Calculated properties

At the r2SCAN meta-GGA level, gallium orthovanadate [C2/m, No. 12] shows a strongest Raman line of 96 cm-1, a strongest Raman line percent of area of 37, a strongest Raman line efficiency of 3800 ×10⁻⁹ per cm per sr, a total Raman efficiency of 10000 ×10⁻⁹ per cm per sr and a mean electronic permittivity of 5.09.
At the r2SCAN meta-GGA level, zinc bichromate [P2₁, No. 4] shows a strongest Raman line of 988 cm-1, a strongest Raman line percent of area of 13, a strongest Raman line efficiency of 220 ×10⁻⁹ per cm per sr, a total Raman efficiency of 1700 ×10⁻⁹ per cm per sr and a mean electronic permittivity of 3.33.
According to r2SCAN meta-GGA, Ca₂YBiO₆ [R3, No. 146] has a strongest Raman line of 642 cm-1, a strongest Raman line percent of area of 48, a strongest Raman line efficiency of 600 ×10⁻⁹ per cm per sr, a total Raman efficiency of 1300 ×10⁻⁹ per cm per sr and a mean electronic permittivity of 4.14.
At the r2SCAN meta-GGA level, CaZnSi₂O₆ clinopyroxene shows a strongest Raman line of 1009 cm-1, a strongest Raman line percent of area of 27, a strongest Raman line efficiency of 31 ×10⁻⁹ per cm per sr, a total Raman efficiency of 110 ×10⁻⁹ per cm per sr and a mean electronic permittivity of 3.06.
According to r2SCAN meta-GGA, Li3SbS3 [Pna21] has a strongest Raman line of 339 cm-1, a strongest Raman line percent of area of 16, a strongest Raman line efficiency of 790 ×10⁻⁹ per cm per sr, a total Raman efficiency of 5100 ×10⁻⁹ per cm per sr and a mean electronic permittivity of 5.03.
At the r2SCAN meta-GGA level, HfSnO4 [Cmmm] shows a strongest Raman line of 624 cm-1, a strongest Raman line percent of area of 35, a strongest Raman line efficiency of 82 ×10⁻⁹ per cm per sr, a total Raman efficiency of 240 ×10⁻⁹ per cm per sr and a mean electronic permittivity of 4.18.
At the r2SCAN meta-GGA level, AgSiBO4 [I-4] shows a strongest Raman line of 391 cm-1, a strongest Raman line percent of area of 39, a strongest Raman line efficiency of 29 ×10⁻⁹ per cm per sr, a total Raman efficiency of 75 ×10⁻⁹ per cm per sr and a mean electronic permittivity of 3.02.
According to r2SCAN meta-GGA, K2PbO3 [Cmc21] has a strongest Raman line of 594 cm-1, a strongest Raman line percent of area of 32, a strongest Raman line efficiency of 350 ×10⁻⁹ per cm per sr, a total Raman efficiency of 1100 ×10⁻⁹ per cm per sr and a mean electronic permittivity of 3.43.
At the r²SCAN+rVV10 and r²SCAN level, RbNdTe₄ [P4/nbm, No. 125] shows a strongest Raman line of 170 cm-1, a strongest Raman line percent of area of 65, a strongest Raman line efficiency of 43000 ×10⁻⁹ per cm per sr, a total Raman efficiency of 67000 ×10⁻⁹ per cm per sr and a mean electronic permittivity of 8.55.